{"compound": "BaZnO2", "space_group": "Cmcm", "system": "(100) surface, ending in BaZnO2 over BaZnO2, from the bulk band edges", "method": "DFT (r2SCAN)", "surface ionisation energy [eV]": 4.23}
{"compound": "CuMgVO4", "space_group": "Cmcm", "system": "(010) surface, ending in 2 O over Cu, from the bulk band edges", "method": "hybrid DFT (HSE06)", "surface ionisation energy [eV]": 6.76}
{"compound": "O7 W1 Y3", "space_group": "#20", "system": "(001) surface, Y2O3 termination above 2 O, from the bulk band edges", "method": "r²SCAN+U", "surface ionisation energy [eV]": 3.14}
{"compound": "Pb2 Sr1 Te3", "space_group": "#164", "system": "(11-20) surface, 4.6 Å thick layer", "method": "hybrid DFT (HSE06)", "surface ionisation energy [eV]": 5.24}
{"compound": "Al2 As1 Ga1 Sb2", "space_group": "#8", "system": "(010) surface, 4.2 Å thick layer", "method": "DFT-PBEsol", "surface ionisation energy [eV]": 5.18}
{"compound": "As3 S6 Sc1", "space_group": "#11", "system": "(10-1) surface, As termination above S and S, from the bulk band edges", "method": "r²SCAN+rVV10", "surface ionisation energy [eV]": 5.14}